DFT results

When monoclinic Y2Ta4Al3C3 [C2/c] is calculated with r2SCAN, the ρ × λ (worst axis) is 33.7 ×10⁻¹⁶ Ω m² and the transport spin polarization is 8 %.
When La4Sn2Sb [I-42d] is calculated with r2SCAN, the ρ × λ (worst axis) is 47.0 ×10⁻¹⁶ Ω m² and the transport spin polarization is 58 %.
We ran r2SCAN on tetragonal Zr8CuAl2 [P4/mmm] and found that its ρ × λ (worst axis) is 31.4 ×10⁻¹⁶ Ω m².
When orthorhombic YRuAl4 [Pmma] is calculated with r2SCAN, the ρ × λ (worst axis) is 27.6 ×10⁻¹⁶ Ω m².
We ran r2SCAN on monoclinic Y3Ag4Zn2 [C2/m] and found that its ρ × λ (worst axis) is 20.1 ×10⁻¹⁶ Ω m².
When CaY3Mg4 [P4/mmm] is calculated with r2SCAN, the ρ × λ (worst axis) is 23.2 ×10⁻¹⁶ Ω m² and the transport spin polarization is 12 %.
When orthorhombic Pd2GeAs [Pmc2_1] is calculated with r2SCAN, the ρ × λ (worst axis) is 15.6 ×10⁻¹⁶ Ω m².
We ran r2SCAN on tetragonal Ca2Ir4ZnGa3 [P-4m2] and found that its ρ × λ (worst axis) is 40.2 ×10⁻¹⁶ Ω m².
We ran r2SCAN on YThPd6 [P4/mmm] and found that its ρ × λ (worst axis) is 38.6 ×10⁻¹⁶ Ω m².
When tetragonal HfRu2Zn [P4/mmm] is calculated with r2SCAN, the ρ × λ (worst axis) is 8.99 ×10⁻¹⁶ Ω m² and the transport spin polarization is 7 %.
We ran r2SCAN on tetragonal Y2Pt4AlSn3 [P-4m2] and found that its ρ × λ (worst axis) is 22.0 ×10⁻¹⁶ Ω m².
We ran r2SCAN on rhombohedral Hf2Rh3In2 [R-3m] and found that its ρ × λ (worst axis) is 27.2 ×10⁻¹⁶ Ω m².
We ran r2SCAN on orthorhombic ThTcAl [Pnma] and found that its ρ × λ (worst axis) is 46.6 ×10⁻¹⁶ Ω m².
We ran r2SCAN on orthorhombic LaAu2As2 [Cmcm] and found that its ρ × λ (worst axis) is 77.4 ×10⁻¹⁶ Ω m².
We ran r2SCAN on Y2ScPd9 [P4/mmm] and found that its ρ × λ (worst axis) is 17.7 ×10⁻¹⁶ Ω m².
We ran r2SCAN on monoclinic La5Sn2O12 [C2/m] and found that its ρ × λ (worst axis) is 128 ×10⁻¹⁶ Ω m² and its transport spin polarization is -100 %.